Calculated properties

C4H4BrCu3N6 (space group P-1, #2) by r2SCAN+rVV10 → mean atomic volume 11.8 Å³/atom